Calculated properties

Compound  Symmetry  Functional  Result
C12H10N2  Pc  r²SCAN+rVV10  C 2p orbital occupancy per atom 2.8; centre of gravity of the occupied C 2p states with respect to the top of the valence band -4.85 eV; H 1s orbital occupancy per atom 0.7; centre of gravity of the occupied H 1s states with respect to the top of the valence band -5.82 eV; N 2p orbital occupancy per atom 3.6; centre of gravity of the occupied N 2p states with respect to the top of the valence band -3.26 eV
Ni9Zn2Sn  #123  r2SCAN  Sn 5p orbital occupancy per atom 3.0; centroid of the occupied Sn 5p PDOS (EF = 0) -4.63 eV
Ba7Pt(BO3)6  #148  r2SCAN  Ba 5p orbital occupancy per atom 5.9; centre of gravity of the occupied Ba 5p states with respect to the top of the valence band -10.45 eV; Pt 5d orbital occupancy per atom 7.7; centre of gravity of the occupied Pt 5d states with respect to the top of the valence band -3.07 eV; B 2p orbital occupancy per atom 1.1; centre of gravity of the occupied B 2p states with respect to the top of the valence band -3.90 eV
AcIO4  P21/c  r2SCAN  Ac 6d orbital occupancy per atom 1.0; centre of gravity of the occupied Ac 6d states with respect to the top of the valence band -3.18 eV; Ac 5f orbital occupancy per atom 0.4; centre of gravity of the occupied Ac 5f states with respect to the top of the valence band -2.78 eV; I 5p orbital occupancy per atom 2.2; centre of gravity of the occupied I 5p states with respect to the top of the valence band -5.67 eV
LiMn(HPO4)2  #18  r²SCAN+U  O 2p orbital occupancy per atom 5.0; centre of gravity of the occupied O 2p states with respect to the top of the valence band -3.84 eV
Na3LuAt6  C2  r²SCAN+rVV10  Lu 5d orbital occupancy per atom 1.8; centre of gravity of the occupied Lu 5d states with respect to the top of the valence band -2.36 eV; Lu 4f orbital occupancy per atom 14; centre of gravity of the occupied Lu 4f states with respect to the top of the valence band -4.67 eV; At 6p orbital occupancy per atom 5.5; centre of gravity of the occupied At 6p states with respect to the top of the valence band -1.28 eV
U3HfSb5  P63/mcm  r²SCAN+rVV10  U 6d orbital occupancy per atom 2.6; U 5f orbital occupancy per atom 3.1; centroid of the occupied U 5f PDOS (EF = 0) -0.85 eV; Hf 5d orbital occupancy per atom 3.1; centroid of the occupied Hf 5d PDOS (EF = 0) -2.52 eV; Sb 5s orbital occupancy per atom 1.5
Sc3Zr13  #38  r2SCAN  Sc 3d orbital occupancy per atom 1.8; centroid of the occupied Sc 3d PDOS (EF = 0) -1.06 eV; Zr 4d orbital occupancy per atom 3.1; centroid of the occupied Zr 4d PDOS (EF = 0) -1.37 eV
Nb4ZnGeC2  P-6m2  r2SCAN  Nb 4d orbital occupancy per atom 4.2; centroid of the occupied Nb 4d PDOS (EF = 0) -3.10 eV; Zn 3d orbital occupancy per atom 9.9; centroid of the occupied Zn 3d PDOS (EF = 0) -6.90 eV; Ge 4s orbital occupancy per atom 1.3; centroid of the occupied Ge 4s PDOS (EF = 0) -9.05 eV
Ag(NH3)CN  #57  r²SCAN+rVV10  Ag 4d orbital occupancy per atom 9.7; centre of gravity of the occupied Ag 4d states with respect to the top of the valence band -3.34 eV; C 2p orbital occupancy per atom 2.6; centre of gravity of the occupied C 2p states with respect to the top of the valence band -4.06 eV; N 2p orbital occupancy per atom 4.0; centre of gravity of the occupied N 2p states with respect to the top of the valence band -4.87 eV
NbRu5Si4  #123  r2SCAN  Nb 4d orbital occupancy per atom 4.0; centroid of the occupied Nb 4d PDOS (EF = 0) -2.31 eV; Ru 4d orbital occupancy per atom 7.5; centroid of the occupied Ru 4d PDOS (EF = 0) -3.06 eV; Si 3p orbital occupancy per atom 2.5; centroid of the occupied Si 3p PDOS (EF = 0) -5.12 eV
Ca2Pt3Sn  #166  r2SCAN  Pt 5d orbital occupancy per atom 9.2; centroid of the occupied Pt 5d PDOS (EF = 0) -3.37 eV; Sn 5s orbital occupancy per atom 1.5; centroid of the occupied Sn 5s PDOS (EF = 0) -8.38 eV; Sn 5p orbital occupancy per atom 3.2; centroid of the occupied Sn 5p PDOS (EF = 0) -3.82 eV
C23H28N2O5  #5  r²SCAN+rVV10  C 2p orbital occupancy per atom 2.8; centre of gravity of the occupied C 2p states with respect to the top of the valence band -4.78 eV; H 1s orbital occupancy per atom 0.7; centre of gravity of the occupied H 1s states with respect to the top of the valence band -5.43 eV; O 2p orbital occupancy per atom 4.5; centre of gravity of the occupied O 2p states with respect to the top of the valence band -3.79 eV
YFe10Si2  #71  r2SCAN  Y 4d orbital occupancy per atom 2.4; centroid of the occupied Y 4d PDOS (EF = 0) -2.62 eV; Fe 3d orbital occupancy per atom 6.8; centroid of the occupied Fe 3d PDOS (EF = 0) -2.54 eV; Si 3p orbital occupancy per atom 3.3; centroid of the occupied Si 3p PDOS (EF = 0) -4.18 eV
MgCrP4O12  C2/c  r²SCAN+U  Cr 3d orbital occupancy per atom 4.3; centre of gravity of the occupied Cr 3d states with respect to the top of the valence band -1.97 eV; P 3p orbital occupancy per atom 0.9; centre of gravity of the occupied P 3p states with respect to the top of the valence band -8.25 eV; O 2p orbital occupancy per atom 4.8; centre of gravity of the occupied O 2p states with respect to the top of the valence band -6.14 eV
Y4CuSe2S  #10  r2SCAN  Y 4d orbital occupancy per atom 2.2; centroid of the occupied Y 4d PDOS (EF = 0) -2.82 eV; Cu 3d orbital occupancy per atom 9.6; centroid of the occupied Cu 3d PDOS (EF = 0) -3.36 eV; Se 4p orbital occupancy per atom 4.6; centroid of the occupied Se 4p PDOS (EF = 0) -4.64 eV